Calculated properties

Within r2SCAN, Ca5CuAg4 (P4/mmm, No. 123) is found to have an interband part of Im ε(ω) at a photon energy of 0.5 eV of 3.0, an interband part of Im ε(ω) at a photon energy of 0.75 eV of 2.2, an interband part of Im ε(ω) at a photon energy of 1 eV of 3.1, an interband part of Im ε(ω) at a photon energy of 1.25 eV of 4.5, an interband part of Im ε(ω) at a photon energy of 1.5 eV of 6.9 and an interband part of Im ε(ω) at a photon energy of 2 eV of 7.8.